DFT results

1. ZrO2 in Pnma: DFT (r2SCAN) unit cell volume 172.7 Å³, number of formula units Z 4
2. Cd2HgMgTe4 in Pmm2: MS-B86bl unit cell volume 282.4 Å³, number of formula units Z 1, volume per atom 35.30 Å³
3. Rb3Cs3Cd6AsP5 in P31m: PET-OMAD-S (machine-learned potential) cell volume V 557.4 Å³, number of atoms in the cell 18
4. Ti2VMo2 in I4/mmm: DFT (r2SCAN) unit cell volume (10 atoms) 155.8 Å³
5. hexagonal YAlO3 in P63/mmc: optB86b-vdW volume of the conventional unit cell 118.3 Å³, number of atoms in the cell 10, volume per atom 11.83 Å³
6. Zr12AlGaO2 in R-3: DFT (PBEsol) cell volume (hexagonal axes) 915.2 Å³, number of formula units Z 3
7. TiAu3Zn2 in P4/mmm: r2SCAN+D3(BJ)-ATM unit cell volume 95.70 Å³, number of formula units Z 1, volume per atom 15.95 Å³
8. NbV2Pb6 in C222: PET-OMat-S (machine-learned potential) volume of the unit cell 439.0 Å³, number of formula units Z 2, volume per atom 24.39 Å³